Calculated properties

K2ThSeS2 [C2/m] by r²SCAN+rVV10 → rms displacement of K along the a axis at 298 K 0.155 Å, root mean square displacement (RMSD) of K along the crystallographic b axis at 298 K 0.139 Å, √⟨u_c²⟩ of K at 298 K 0.147 Å, rms displacement of Th along the a axis at 298 K 0.086 Å, root mean square displacement (RMSD) of Th along the crystallographic b axis at 298 K 0.087 Å, √⟨u_c²⟩ of Th at 298 K 0.100 Å
intermetallic Sc2Mg3Co3 [P2_1/m] by r²SCAN → ΔH_f -0.1 eV/atom
PrCdTl [P63/mmc] by r²SCAN → orbital-resolved DOS at E_F for Pr 5d (eV⁻¹ per Pr atom) 0.92, orbital-resolved DOS at E_F for Cd 4d (eV⁻¹ per Cd atom) 0.016, orbital-resolved DOS at E_F for Tl 6s (eV⁻¹ per Tl atom) 0.011, orbital-resolved DOS at E_F for Tl 6p (eV⁻¹ per Tl atom) 0.43
barium aluminum zirconium oxide BaAl2ZrO6 [P2_1/c], +2.4% equibiaxial strain in (001), other strain components zero by GGA-PBEsol → calculated VBM–CBM gap 3.9 eV
yttrium bismuth oxide Y3BiO3 [C2/m], Cr incorporated on the Y sublattice (CrY), Wyckoff position 4i (0.13, 0, 0.9), at the chemical potential limit that most favours the defect by r²SCAN with HSE06 band edges (remark: further charges may be stable) → E_form (E_F at midgap) 1.15 eV
a-O66.67Zr33.33, interstitial Ag (Ag_i) by HSE (remark: this method failed its lab check; a learned potential made the glass) → site-to-site standard deviation of the ε(+2/+1) transition level relative to the valence band maximum 0.27 eV, site-to-site standard deviation of the ε(+1/0) transition level relative to the valence band maximum 0.21 eV, site-to-site standard deviation of the ε(0/-1) transition level relative to the valence band maximum 0.33 eV, site-to-site standard deviation of the ε(+1/-1) transition level relative to the valence band maximum 0.24 eV
FeNi9Ga2 [P4/mmm] by r²SCAN → N(E_F) 0.46 per eV per atom
wurtzite AlAs, vanadium incorporated on the Al sublattice, in the growth limit that most favours this defect by r²SCAN with HSE06 band edges → defect formation energy ΔH_D,q (q = +2, E_F = E_V) 1.58 eV, defect formation energy ΔH_D,q (q = +1, E_F = E_V) 1.24 eV, defect formation energy ΔH_D,q (q = 0, E_F = E_V) 1.29 eV, defect formation energy ΔH_D,q (q = -1, E_F = E_V) 3.00 eV, defect formation energy ΔH_D,q (q = -2, E_F = E_V) 5.70 eV
Hg(SeH)Br [Cm] by r²SCAN+rVV10 → principal EFG component V_zz at the Br site 36.8 ×10²¹ V/m², EFG asymmetry parameter η at the Br site 0.30, unsigned quadrupole coupling constant (QCC) of Br 275 MHz, highest Br NQR frequency 139 MHz
VN on InGaP2(110) by r²SCAN with HSE06 band edges (remark: this method failed a lab check: a barrier's change between two contacts on one III–V crystal; this method failed a lab check: a barrier's change between two nitrides or other such compounds on Si or Ge) → n-type SBH 0.98 eV, p-type SBH 0.76 eV
intermetallic Sr2AuZn [R3m] by HSE (remark: without LO-TO splitting) → top zone-centre optical mode 155 cm-1
barium zinc oxide BaZnO2 [Cmcm], electrons in the conduction band by HSE06 + SOC → thermopower at 600 K for a doping level of 1e+18 cm⁻³ -449 μV/K, thermopower at 600 K for a doping level of 1e+19 cm⁻³ -256 μV/K, thermopower at 600 K for a doping level of 1e+20 cm⁻³ -97 μV/K
La4O4S3 [Amm2] by r²SCAN → powder SHG coefficient 5.05 pm/V, largest second-harmonic generation d coefficient for all-parallel polarisations 8.99 pm/V, Miller δ 0.061 pm/V
sodium titanium iodide NaTiI4 [P2/m] by HSE → calculated single-layer band gap 2.48 eV
AgPt2S4 [P2/m] by r²SCAN + SOC (remark: The undoped crystal's own electrons and holes change the coefficient by 10 μV/K or more up to 10¹⁸ per cm³ at 600 K and up to 10¹⁹ at 900 K, and the second set's often at heavier doping and lower temperature too. Those values, of which some even have their sign reversed, hang on the gap, and on giving electrons and holes the same relaxation time. r2SCAN usually makes a gap too narrow. HSE06 gives these bands a gap of 1.12 eV) → undoped σ/τ along the least conducting axis at 300 K 0.00016 ×10¹⁸ per Ω m s, undoped σ/τ along the least conducting axis at 600 K 0.048 ×10¹⁸ per Ω m s, undoped σ/τ along the least conducting axis at 900 K 0.42 ×10¹⁸ per Ω m s
diamond-cubic Ge, substitutional As (AsGe), in the growth limit that most favours this defect by r²SCAN with HSE06 band edges (remark: further charges may be stable) → E_form (E_F at midgap) 0.60 eV
CrVO3 [R3c] by r²SCAN+U → G 106 GPa, modulus of elasticity 275 GPa, Poisson's ratio ν 0.30, ρ_calc 5.05 g/cc, bulk modulus B 229 GPa, universal anisotropy index A^U 0.05
tungsten manganese iron germanide WMnFe3Ge [Amm2] by r²SCAN+rVV10 → ΔH_f 0.0 eV/atom
LaHfTaO6 [P-31c], electrons by r²SCAN + SOC → thermopower at 600 K for a doping level of 1e+18 cm⁻³ -810 μV/K, thermopower at 600 K for a doping level of 1e+19 cm⁻³ -611 μV/K, thermopower at 600 K for a doping level of 1e+20 cm⁻³ -413 μV/K, thermopower at 600 K for a doping level of 1e+21 cm⁻³ -217 μV/K
ordered Al0.5Ga0.5N [R3m], periodic 2/2 multilayer by PET-MAD-S 1.6 (machine-learned potential) → G_H 121.0 GPa, E_Hill 300.5 GPa, Poisson's ratio ν_H in the Hill approximation 0.241, Vickers hardness (empirical model) 18.28 GPa, longitudinal sound velocity v_l (polycrystalline) 8.649 km s⁻¹, speed of sound (shear waves, polycrystal) 5.051 km s⁻¹
K2YPaSe4 [P2/m] by r²SCAN+rVV10 → orbital-resolved DOS at E_F for Y 4d (eV⁻¹ per Y atom) 0.31, orbital-resolved DOS at E_F for Pa 6d (eV⁻¹ per Pa atom) 0.62, orbital-resolved DOS at E_F for Pa 5f (eV⁻¹ per Pa atom) 1.90, orbital-resolved DOS at E_F for Se 4p (eV⁻¹ per Se atom) 0.033
intermetallic Ag4ZnGa [Pmm2] by r²SCAN → gallium 4p occupation number per atom 2.6, centre of gravity of the occupied Ga 4p states with respect to the Fermi energy -3.51 eV
beta-NbON by a fit to the RPA's screening (on r²SCAN's bands) → screening parameter 1.49 Å⁻¹
intermetallic TiTa2Al4 [I4/mmm] by SevenNet-0 (machine-learned potential) → atomic volume 18 A^3/atom